Simulation summary

crystal  symmetry  system  functional  result
spinel MgRh2O4  Fd-3m  (100) facet, terminated by half a layer of Mg, with 2 O beneath, from the bulk band edges  DFT-HSE06  valence band maximum below the vacuum level 5.3 eV
CaLaPd6  P-6m2  -  DFT-r2SCAN  La 5d electron count per atom (filled states) 2.2; DOS-weighted average of E − EF over occupied La 5d states -2.74 eV; La 4f electron count per atom (filled states) 0.3; DOS-weighted average of E − EF over occupied La 4f states -2.13 eV; Pd 4d electron count per atom (filled states) 9.4; DOS-weighted average of E − EF over occupied Pd 4d states -2.35 eV